Crystal  Symmetry  Functional  Remark  Result
PSeZr  #71  r²SCAN  -  ⟨V_Bader⟩(Zr) 13.0 Å3; ⟨V_Bader⟩(P) 21.4 Å3; ⟨V_Bader⟩(Se) 23.7 Å3
Pd4Au3Al  I4/mmm  r²SCAN  metallic, and in good metals electrons carry most of the heat  κ_e (Wiedemann–Franz, 300 K) 110 W/m-K; Pugh's ductility index (B/G) 3.90; longitudinal wave velocity 4.06 km s⁻¹; transverse speed of sound 1.78 km s⁻¹; average sound velocity 2.01 km s⁻¹; Debye temperature (Θ_D) 239 K; κ_min 0.68 W/m-K